First-principles data

trigonal K2LiFeH6 (space group P-3m1, no. 164) by r2SCAN shifted to the HSE06 gap → RI (long-wavelength limit) 1.65, electronic part of the relative permittivity (εel) 2.73, refractive index at a wavelength of 589 nm 1.68, birefringence in the long-wavelength limit 0.055, birefringence (λ = 589 nm) 0.064, Abbe number 33
3R-MoTe2 (space group R3m), at 600 K by r2SCAN+rVV10 → lattice thermal conductivity along the a axis within a single 100 nm grain 8.0 W/m-K, lattice contribution to the thermal conductivity along b within one grain of size 100 nm 8.0 W/m-K, κL ∥ c (within one 100 nm grain) 0.53 W/m-K
ordered Sb2S0.5Te2.5, P-for-Te substitution (P(Te)) (site 3 of 3) in a sheet, 1 in 10 by GAM (remark: doubtful) → total magnetization of the cell 0.996 μB
Mg6Al2N (space group Fm-3m) by HSEsol+SOC → near-Fermi-level density of states (DOS, window half-width ≈ 0.2 eV) 0.381 states/eV per atom
La6CoRu2 (space group P21/c) by r2SCAN → enthalpy of formation -0.16 eV atom⁻¹
orthorhombic CsTl2Cu2F7 (space group Immm, no. 71) by r2SCAN → magnetic moment per atom 0.00 μB per atom
HgZnGeTe4 (space group I-4), temperature: 600, bands: hse06, carriers: electrons, doping: 19 by r2SCAN's bands fitted to HSE06's (with spin-orbit coupling) → HSE06+SOC band gap of the bands used 0.70 eV
monoclinic LiHF (space group C2/m, no. 12) by PBEsol → one-third of the trace of the high-frequency dielectric tensor 1.983, orientationally averaged refractive index in the long-wavelength limit 1.408